DFT results

When Sr3Ge2B6O16 (space group No. 2) is calculated with r²SCAN, the effective mass of electrons is 0.64 m0.

We ran r²SCAN on a self-trapped hole in ordered Mg0.75Hg0.25S (space group No. 31) and found that its stabilisation energy of the self-trapped state is 0.28 eV, its energy level above the valence band maximum is 1.37 eV and its lattice distortion energy is 1.09 eV.

We ran r²SCAN on Al2Cu4MgLa (space group No. 166) and found that its electric field gradient V_zz at La is -9.50 ×10²¹ V/m², its lanthanum electric field gradient (EFG) asymmetry parameter is 0.00, its unsigned quadrupole coupling constant (QCC) of La is 47.3 MHz, its highest-frequency La NQR line is 10.1 MHz, its electric field gradient V_zz at Mg is -0.97 ×10²¹ V/m² and its magnesium electric field gradient (EFG) asymmetry parameter is 0.00.

We ran r²SCAN shifted to the HSE06 gap on Rh3NaRb2F12 (space group No. 166) and found that its refractive index extrapolated to infinite wavelength is 1.64, its high-frequency dielectric constant is 2.71, its refractive index n (λ = 589 nm) is 1.69, its long-wavelength Δn is 0.057, its birefringence at 589 nm is 0.086 and its Abbe number V_d is 20.

When Al on C's site in 8H-SiC (space group P63mc) (site 2b at 1/3 2/3 0.22) is calculated with r²SCAN with HSE06 band edges (remark: further charges may be stable), the no. of unpaired e⁻ (charge +2) is 1, the no. of unpaired e⁻ (charge +1) is 0.00, the no. of unpaired e⁻ (charge 0) is 1 and the no. of unpaired e⁻ (charge -1) is 0.00.

When PbBaNa2Sb2 (space group No. 26) is calculated with r²SCAN+rVV10, the cell volume per atom is 32.9 Å3/atom.

When AlZn14Ag (space group No. 38) is calculated with r²SCAN, the reflectivity for light of wavelength 450 nm is 85 %, the reflectivity for light of wavelength 550 nm is 82 %, the reflectivity for light of wavelength 633 nm is 79 % and the reflectivity for light of wavelength 650 nm is 78 %.

When a (010)-oriented surface of MnCuSrSe3 (space group No. 11) (3.9 Å film) is calculated with r²SCAN, the surface energy per unit area is 0.34 J/m2.

We ran HSE on Mn2WP12 (space group No. 15) and found that its calculated direct band gap is 0.98 eV.

When V2MoTe6 (space group C2/m) is calculated with r²SCAN, the AFM–PM transition temperature T_N is 102 K, the magnetic ordering temperature in the mean-field approximation is 206 K and the Weiss temperature θ_W is -168 K.

We ran r²SCAN on Ga3Ag3SiS8 (space group No. 81) and found that its largest principal value of the r2SCAN BTE lattice thermal conductivity tensor at 300 K is 1.13 W/m-K.

When Cr8Ta3Ti (space group No. 160) is calculated with r²SCAN, the electric field gradient V_zz at Ti is -0.02 ×10²¹ V/m².